- La2MgTe4 (space group I-42d), (101) surface, ending in half a plane of La over Te: r²SCAN+rVV10 averaged surface energy E_surf 0.54 J/m^2, average isotropic surface stress (positive = tensile) 0.2 N/m